Computed values

Formula & Space group & Functional & Result \\
\hline
Cu2GaSc3 & P-3m1, No. 164 & DFT (r2SCAN) & electric field gradient (EFG) V_zz at gallium nuclei -0.49 ×10²¹ V/m²; EFG asymmetry parameter η at the Ga site 0.00; Ga quadrupolar coupling constant C_Q (absolute value) 2.03 MHz; highest ν_NQR(Ga) 1.02 MHz \\
O12P4RbY & P2_1/c, No. 14 & DFT (r2SCAN) & electric field gradient (EFG) V_zz at rubidium nuclei -3.25 ×10²¹ V/m²; EFG asymmetry parameter η at the Rb site 0.47; Rb quadrupolar coupling constant C_Q (absolute value) 10.5 MHz; highest ν_NQR(Rb) 5.43 MHz; electric field gradient (EFG) V_zz at yttrium nuclei 4.91 ×10²¹ V/m²; EFG asymmetry parameter η at the Y site 0.97 \\
CaLiN & Pnma, No. 62 & DFT (r2SCAN) & electric field gradient (EFG) V_zz at lithium nuclei 0.41 ×10²¹ V/m²; EFG asymmetry parameter η at the Li site 0.16; Li quadrupolar coupling constant C_Q (absolute value) 0.396 MHz; highest ν_NQR(Li) 0.199 MHz; electric field gradient (EFG) V_zz at calcium nuclei -3.27 ×10²¹ V/m²; EFG asymmetry parameter η at the Ca site 0.22 \\
Rb2LiMnCl5 & Cmc21 & r²SCAN+U+rVV10 & electric field gradient (EFG) V_zz at lithium nuclei 0.101 ×10²¹ V/m²; EFG asymmetry parameter η at the Li site 0.88; Li quadrupolar coupling constant C_Q (absolute value) 0.098 MHz; highest ν_NQR(Li) 0.055 MHz; electric field gradient (EFG) V_zz at manganese nuclei -1.86 ×10²¹ V/m²; EFG asymmetry parameter η at the Mn site 0.62 \\
AgCuSnTe3 & P21/m & r²SCAN+rVV10 & electric field gradient (EFG) V_zz at silver nuclei 1.54 ×10²¹ V/m²; EFG asymmetry parameter η at the Ag site 0.89; electric field gradient (EFG) V_zz at copper nuclei 3.86 ×10²¹ V/m²; EFG asymmetry parameter η at the Cu site 0.17; Cu quadrupolar coupling constant C_Q (absolute value) 20.5 MHz; highest ν_NQR(Cu) 10.3 MHz \\
Ni4P3Sr & P4/mmm, No. 123 & DFT (r2SCAN) & electric field gradient (EFG) V_zz at strontium nuclei -2.36 ×10²¹ V/m²; EFG asymmetry parameter η at the Sr site 0.00; Sr quadrupolar coupling constant C_Q (absolute value) 17.4 MHz; highest ν_NQR(Sr) 2.90 MHz; electric field gradient (EFG) V_zz at nickel nuclei -1.53 ×10²¹ V/m²; EFG asymmetry parameter η at the Ni site 0.17 \\
IrPd2Sc8 & C2/m, No. 12 & DFT (r2SCAN) & electric field gradient (EFG) V_zz at palladium nuclei -8.59 ×10²¹ V/m²; EFG asymmetry parameter η at the Pd site 0.33; Pd quadrupolar coupling constant C_Q (absolute value) 137 MHz; highest ν_NQR(Pd) 40.3 MHz \\
Li2O4PbSr & I-42m, No. 121 & DFT (r2SCAN) & electric field gradient (EFG) V_zz at lithium nuclei 0.37 ×10²¹ V/m²; EFG asymmetry parameter η at the Li site 0.00; Li quadrupolar coupling constant C_Q (absolute value) 0.358 MHz; highest ν_NQR(Li) 0.179 MHz; electric field gradient (EFG) V_zz at strontium nuclei 1.14 ×10²¹ V/m²; EFG asymmetry parameter η at the Sr site 0.00 \\
Y8SiSe3S3 & R-3m & DFT (r2SCAN) & electric field gradient (EFG) V_zz at silicon nuclei -0.04 ×10²¹ V/m²; electric field gradient (EFG) V_zz at selenium nuclei -3.66 ×10²¹ V/m²; EFG asymmetry parameter η at the Se site 0.49; electric field gradient (EFG) V_zz at sulfur nuclei -1.17 ×10²¹ V/m²; EFG asymmetry parameter η at the S site 0.56; S quadrupolar coupling constant C_Q (absolute value) 1.96 MHz \\
B4TaV & P6/mmm, No. 191 & DFT (r2SCAN) & electric field gradient (EFG) V_zz at tantalum nuclei 10.5 ×10²¹ V/m²; EFG asymmetry parameter η at the Ta site 0.04; Ta quadrupolar coupling constant C_Q (absolute value) 808 MHz; highest ν_NQR(Ta) 173 MHz; electric field gradient (EFG) V_zz at vanadium nuclei 1.10 ×10²¹ V/m²; EFG asymmetry parameter η at the V site 0.44 \\
AgBeBr4K & P2_1/m, No. 11 & r²SCAN+rVV10 & electric field gradient (EFG) V_zz at beryllium nuclei -0.042 ×10²¹ V/m²; EFG asymmetry parameter η at the Be site 0.50; Be quadrupolar coupling constant C_Q (absolute value) 0.054 MHz; highest ν_NQR(Be) 0.028 MHz \\
Fe2O9Sr3W & C2/m, No. 12 & r²SCAN+U & electric field gradient (EFG) V_zz at tungsten nuclei -3.58 ×10²¹ V/m²; EFG asymmetry parameter η at the W site 0.93 \\
As2La6SbTe3 & C2/m, No. 12 & r²SCAN+rVV10 & electric field gradient (EFG) V_zz at antimony nuclei 2.03 ×10²¹ V/m²; EFG asymmetry parameter η at the Sb site 0.25; Sb quadrupolar coupling constant C_Q (absolute value) 26.7 MHz; highest ν_NQR(Sb) 7.92 MHz; electric field gradient (EFG) V_zz at arsenic nuclei 0.96 ×10²¹ V/m²; EFG asymmetry parameter η at the As site 0.66 \\
Ba3Er2O5Cl2 & I4/mmm & DFT (r2SCAN) & electric field gradient (EFG) V_zz at chlorine nuclei 1.20 ×10²¹ V/m²; EFG asymmetry parameter η at the Cl site 0.00; Cl quadrupolar coupling constant C_Q (absolute value) 2.37 MHz; highest ν_NQR(Cl) 1.18 MHz \\
LaRhCu & Imma & DFT (r2SCAN) & electric field gradient (EFG) V_zz at copper nuclei -4.83 ×10²¹ V/m²; EFG asymmetry parameter η at the Cu site 0.75; Cu quadrupolar coupling constant C_Q (absolute value) 25.7 MHz; highest ν_NQR(Cu) 14.0 MHz \\
Ti3Rh2In3 & P-62m & DFT (r2SCAN) & electric field gradient (EFG) V_zz at indium nuclei -8.98 ×10²¹ V/m²; EFG asymmetry parameter η at the In site 0.49; In quadrupolar coupling constant C_Q (absolute value) 168 MHz; highest ν_NQR(In) 27.4 MHz \\
BaBeUS4 & P21/m & DFT (r2SCAN) & electric field gradient (EFG) V_zz at barium nuclei -7.49 ×10²¹ V/m²; EFG asymmetry parameter η at the Ba site 0.72; Ba quadrupolar coupling constant C_Q (absolute value) 42.7 MHz; highest ν_NQR(Ba) 23.1 MHz; electric field gradient (EFG) V_zz at beryllium nuclei 0.037 ×10²¹ V/m²; EFG asymmetry parameter η at the Be site 0.57 \\
CoAlOsO6 & P-31c & r²SCAN+U & electric field gradient (EFG) V_zz at cobalt nuclei 8.18 ×10²¹ V/m²; EFG asymmetry parameter η at the Co site 0.00; Co quadrupolar coupling constant C_Q (absolute value) 83.1 MHz; highest ν_NQR(Co) 17.8 MHz; EFG asymmetry parameter η at the Al site 0.00 \\
BaMg5Si3 & Cmcm, No. 63 & DFT (r2SCAN) & electric field gradient (EFG) V_zz at barium nuclei 4.62 ×10²¹ V/m²; EFG asymmetry parameter η at the Ba site 0.70; Ba quadrupolar coupling constant C_Q (absolute value) 26.3 MHz; highest ν_NQR(Ba) 14.2 MHz \\
CoPdPt & C2/m & DFT (r2SCAN) & electric field gradient (EFG) V_zz at cobalt nuclei 4.97 ×10²¹ V/m²; EFG asymmetry parameter η at the Co site 0.32; Co quadrupolar coupling constant C_Q (absolute value) 50.4 MHz; highest ν_NQR(Co) 10.7 MHz; electric field gradient (EFG) V_zz at palladium nuclei 2.73 ×10²¹ V/m² \\
CaPd3Au & Imma & DFT (r2SCAN) & electric field gradient (EFG) V_zz at calcium nuclei 2.43 ×10²¹ V/m²; EFG asymmetry parameter η at the Ca site 0.88; Ca quadrupolar coupling constant C_Q (absolute value) 2.40 MHz; highest ν_NQR(Ca) 0.472 MHz \\
Bi2CuO6Ru & P2_1/c, No. 14 & r²SCAN+U & electric field gradient (EFG) V_zz at bismuth nuclei 6.73 ×10²¹ V/m²; EFG asymmetry parameter η at the Bi site 0.79; Bi quadrupolar coupling constant C_Q (absolute value) 68.6 MHz; highest ν_NQR(Bi) 10.8 MHz; electric field gradient (EFG) V_zz at copper nuclei 4.32 ×10²¹ V/m²; EFG asymmetry parameter η at the Cu site 0.87 \\
La3O4Se3Sr & Amm2, No. 38 & DFT (r2SCAN) & electric field gradient (EFG) V_zz at strontium nuclei -3.79 ×10²¹ V/m²; EFG asymmetry parameter η at the Sr site 0.39; Sr quadrupolar coupling constant C_Q (absolute value) 28.0 MHz; highest ν_NQR(Sr) 4.60 MHz \\
Ag2GeHgS4 & I-42m, No. 121 & DFT (r2SCAN) & electric field gradient (EFG) V_zz at sulfur nuclei 12.3 ×10²¹ V/m²; EFG asymmetry parameter η at the S site 0.71; S quadrupolar coupling constant C_Q (absolute value) 20.7 MHz; highest ν_NQR(S) 11.2 MHz \\